DFT results

Formula; Space group; Theory; Volume of the conventional unit cell [Å³]; Number of formula units Z
Ta4WRu3; P4/mmm; DFT-PBEsol; 126.0; 1